1. CsAu (space group Pm-3m, cubic), +2.4% biaxial strain in the (110) plane: RPBE+D3 harmonic average of the effective mass of holes over crystal directions 0.340 mₑ, ΔE vs. the undeformed cell 1.897 meV atom⁻¹, mean in-plane stress σ∥ (positive = tensile) 0.278 GPa
2. KNaTe (space group Pnma, orthorhombic): HSE06+D3 calculated bandgap 3.13 eV
3. RbCr2F6 (space group I-4m2): r2SCAN+U largest atomic magnetic moment 3.12 Bohr magnetons, saturation magnetisation μ_0M_s 0.00 T, FM stabilisation energy against the most favourable competing order -16 meV per magnetic atom
4. (SBrF2)(AsF6) (space group P21, monoclinic): r2SCAN+D4 ρ 3.29 g/cm³, E_hull (compound itself excluded from the hull) 17 meV atom⁻¹
5. CsCuC2 (space group P42/mmc, tetragonal): r2SCAN+rVV10 atomic volume 27.1 Å3/atom
6. LiCu2CoF7 (space group C2/c, monoclinic): r2SCAN calculated lowest unoccupied minus highest occupied band energy on the Brillouin-zone sampling grid (can exceed the band gap, 0 if smaller than 0.1 eV) 0.28 eV
7. NaTlTc2O8 (space group I-4, tetragonal), gap: HSE06: the Bethe-Salpeter equation (on r2SCAN's bands) BSE binding energy of the lowest singlet exciton 1.369 eV, exciton singlet–triplet splitting 344.4 meV
8. CuCr2O7 (space group Cmcm, orthorhombic): r2SCAN+U specific capacity Q at full Li insertion 94 mAh/g, average Li insertion potential 3.71 V